We ran derived from AMSET without the carriers' screening of phonons (r2SCAN's bands fitted to HSE06's, with spin-orbit coupling), and from the phonons' Boltzmann equation (r2SCAN+rVV10) on PS₂ (P2₁) and found that its ZT_max (p-type, T = 600 K, κph scaled from 300 K) is 0.27.
When Sr₄ZrN₄ (P-1) is calculated with derived from AMSET without the carriers' screening of phonons (r2SCAN's bands fitted to HSE06's, with spin-orbit coupling), and from the phonons' Boltzmann equation (r2SCAN), the ZT_max (p-type, T = 600 K, κph scaled from 300 K) is 0.064.
We ran derived from AMSET without the carriers' screening of phonons (r2SCAN's bands fitted to HSE06's, with spin-orbit coupling), and from the phonons' Boltzmann equation (r2SCAN) on NaP₂ (C2/m) and found that its ZT_max (p-type, T = 600 K, κph scaled from 300 K) is 0.195.